With r²SCAN, we obtain for AlPtTm (space group Pnma) a cell volume V (Z = 4) of 227.0 Å³. Calculations on TaLiRb$_2$O$_4$ (space group C222$_1$) with r²SCAN yield a cell volume V (32 atoms) of 583.7 Å³.